- CuPt-ordered Ga2AsP: r²SCAN+rVV10 magnetization M 0.00 Bohr magnetons per atom
- V5Mn6Ga (C2/m), Sn substituting for V (site 2 of 3), 1 in 10: PBEsol (remark: doubtful: it relaxed to a cell whose proportions differ from the given one's by over 8%) D(E) averaged from about 0.4 eV below to about 0.4 eV above EF 0.672 states/eV per atom, spin polarization around the Fermi energy -43.27 %, total spin moment ms of the cell 4.816 μ_B, highest spin moment of any atom 0.834 μ_B
- RuCeBa2O6 (Fm-3m): PBEsol D(E) averaged from about 0.2 eV below to about 0.2 eV above EF 0.396 states/eV per atom, spin polarization around the Fermi energy -92.10 %, shear modulus (VRH average) 63.36 GPa, E_VRH 167.1 GPa, isotropic Poisson ratio (VRH) 0.318, aggregate compressional wave velocity VP 5.853 km/s
- Ga2SiO5 (Pnma), under an applied pressure of 6 GPa: r2SCAN mh* (harmonic average over directions) 3.098 m_0
- CuAl2-type NiTa2 (I4/mcm), -1.5% equibiaxial strain in (001): PBEsol min. optical phonon freq. at Γ (imag. as negative) 76.78 cm-1
- (11-20)-oriented Ni5Fe3 surface (R3m), 3.7 Å slab: PBEsol surface energy γ 2.65 J m⁻²
- Zn17Ho2 (R-3m): r2SCAN plasma frequency 4.33 eV, rms Fermi velocity ⟨v_F²⟩^(1/2) 7.42 ×10⁵ m/s, resistivity–mean free path product (ρλ) 20.3 ×10⁻¹⁶ Ω m², plasma frequency along the direction where it is lowest 4.28 eV, Drude plasma energy (maximum over directions) 4.44 eV, resistivity × MFP along the best axis 19.8 ×10⁻¹⁶ Ω m²
- HoGaO3 (Pnma): r2SCAN root-mean-square displacement of holmium atoms along a at 298 K 0.059 Å, √⟨u_b²⟩ of Ho at 298 K 0.066 Å, rms vibrational amplitude of holmium in the c direction at 298 K 0.066 Å, root-mean-square displacement of gallium atoms along a at 298 K 0.060 Å, √⟨u_b²⟩ of Ga at 298 K 0.057 Å, rms vibrational amplitude of gallium in the c direction at 298 K 0.059 Å
- a-Si–Al–O–N (33.5 at.% Si, 5.9 at.% Al, 30.3 at.% O and 30.3 at.% N): r²SCAN+rVV10 (remark: a learned potential made the glass) dens. 2.81 g/cm3
- Sc2O2Se (P-3m1), under uniaxial strain of -2% in the [0001] direction: PBEsol (remark: without LO-TO splitting) top zone-centre optical mode 505 cm-1
- Ti2Ni2AlBi (I-42d): SOGGA (remark: doubtful) mh* (harmonic average over directions) 1.181 m_0
- UNiSr2O6 (P2_1/c): r²SCAN+U volume 13.6 Å³ per atom
- C11H13FN2O5 (P-1): r²SCAN+rVV10 energy above the convex hull 272 meV atom⁻¹, cohesion energy 4.78 eV per atom, mass per unit volume 1.65 g/cm3
- Mg2Nd3Sb3O14 (R-3m): r2SCAN bulk modulus K 167 GPa
- HfVSi (P4/nmm): r2SCAN (remark: metallic, and in good metals electrons carry most of the heat) electronic thermal conductivity LσT at room temperature (Wiedemann–Franz) 48 W/(m K), B/G 2.15, longitudinal wave velocity 5.56 km/s, shear sound velocity 2.98 km/s, mean acoustic wave velocity 3.32 km/s, Debye temperature 394 K, minimum phonon thermal conductivity 1.0 W/(m K)
- PdMnBa2O6 (R-3m): HSE06 high-frequency dielectric constant 6.76, optical refractive index 2.60, optical anisotropy Δn 0.284, sub-gap reflectivity R 0.197, αe 21.0 Å³ per formula unit
- Sn2Ba3P4 (P2_1/c), point defect Ge_P, 4e (0.47, 0.07, 0.28): r²SCAN+rVV10 with HSE06 band edges (1+/0) defect level above the top of the valence band 0.19 eV, donor ionization energy (1+/0) 1.16 eV, acceptor ionization energy (0/1-) 0.63 eV, (0/1-) defect level below the bottom of the conduction band 0.71 eV
- HgI2 (Cmc2_1): r²SCAN+rVV10 DOS effective mass md* of the conduction band 0.83 m_0, 300 K effective density of conduction-band states NC 1.9e+19 cm^-3, splitting between the lowest and second-lowest conduction bands 0.21 eV, hole effective mass 1.5 m_0, m*_DOS,h 3.3 m_0, effective density of states in the valence band at room temperature 1.5e+20 cm^-3; vs experimental value: HgI2 (phase not stated): hole mass = 1.03 m_e (single crystal, in the basal plane, 1.2 K, cyclotron resonance)
- MnNiPdAl (F-43m): r2SCAN (remark: elastically unstable) mass per unit volume 7.69 g/cm3
- SiSe (P6_3mc): RPA@r²SCAN E − E(Cmc21) 676.3 meV atom⁻¹
- Rh4HfMgSc2 (R-3m): r2SCAN ρλ along the worst axis 24.5 ×10⁻¹⁶ Ω m²
- MnCsAs (P4/nmm): r²SCAN+rVV10 and HSE06 high-frequency dielectric constant 7.07, ionic dielectric constant 3.26, optical refractive index 2.66, optical anisotropy Δn 0.405, sub-gap reflectivity R 0.206, αe 13.5 Å³ per formula unit
- Fe8VY3 (R3m): r2SCAN log-log slope of magnetic moment versus volume 0.79, bulk modulus of elasticity 106 GPa
- Zn5Te4Se (P3m1), mobile holes (h⁺): r²SCAN with spin–orbit coupling (remark: The undoped crystal's own electrons and holes change the coefficient by 10 μV/K or more up to 10¹⁸ per cm³ at 900 K, and the second set's often at heavier doping and lower temperature too. Those values hang on the gap, and on giving electrons and holes the same relaxation time. r2SCAN usually makes a gap too narrow. HSE06 gives these bands a gap of 1.22 eV) Seebeck coefficient (1e+18 cm⁻³ doping, 300 K) 333 μV K⁻¹, Seebeck coefficient (1e+19 cm⁻³ doping, 300 K) 145 μV K⁻¹, Seebeck coefficient (1e+20 cm⁻³ doping, 300 K) 57 μV K⁻¹